With r2SCAN+rVV10, we obtain for K3Tm3NpS8 in R-3m, no. 166 a CBM effective mass of 4.30 mₑ.
Calculations on Au2SiSe2S in Cmc21 with DFT-HSE06 (remark: doubtful: it relaxed to a cell whose proportions differ from the given one's by over 8%) yield a CBM effective mass of 0.76 mₑ.